formula & symmetry & functional & conventional cell volume (6 atoms) [Å³] & volume per atom [Å³] \\
\hline
CrI$_2$P$_2$W & P$\bar{6}$m2, #187 & rev-vdW-DF2 & 119.9 & 19.99 \\